Ti2WCu (space group Fm-3m)
functional: PBEsol
conventional cell volume (Z = 4): 234.4 Å³

AgSbTe3 (space group P6_3/mmc)
functional: r2SCAN+rVV10
cell volume V: 295.3 Å³
number of formula units Z: 2

Sc6Te3SeS2 (space group C2/m)
functional: PBEsol
conventional cell volume (24 atoms): 502.7 Å³

TiHfNiAu (space group P4mm)
functional: LAK
volume of the unit cell (4 atoms): 68.23 Å³

O'3-NaNiO2 (space group C2/m)
functional: r2SCAN
remark: not the ground state
cell volume V: 78.20 Å³
number of atoms in the cell: 8

Cu2CoScO5 (space group P63mc)
functional: r2SCAN+U
unit-cell volume (18 atoms): 200.7 Å³

Mg2AlO4 (space group I4/mmm)
functional: r2SCAN
conventional cell volume: 137.4 Å³
number of atoms in the cell: 14

NbZn2Tl (space group P4/mmm)
functional: PBEsol
volume of the conventional unit cell (4 atoms): 67.16 Å³
volume per atom: 16.79 Å³

Pd6SnSi2 (space group P-6)
functional: r2SCAN
cell volume: 136.1 Å³
number of formula units Z: 1
volume per atom: 15.12 Å³

CdMg3SeTe3 (space group P4/mmm)
functional: PBEsol
unit cell volume: 199.5 Å³
number of atoms in the cell: 8
volume per atom: 24.93 Å³

Mn2ZnSb2 (space group Amm2)
functional: r2SCAN
conventional cell volume: 209.1 Å³
number of atoms in the cell: 10
volume per atom: 20.91 Å³

hcp Cu
functional: r2SCAN
unit cell volume: 22.90 Å³
number of atoms in the cell: 2

RbSnBr3 (space group Pnma)
functional: r2SCAN+rVV10
cell volume V (Z = 4): 714.8 Å³

NbSn2Bi (space group Pbcm)
functional: r2SCAN+rVV10
cell volume V: 394.6 Å³
number of atoms in the cell: 16

InGa5Sb3BiAs2 (space group Pm)
functional: PET-MAD-S 1.6 (machine-learned potential)
conventional cell volume: 338.3 Å³
number of atoms in the cell: 12

TiOF (space group I4_1md)
functional: r2SCAN
cell volume V (Z = 4): 150.6 Å³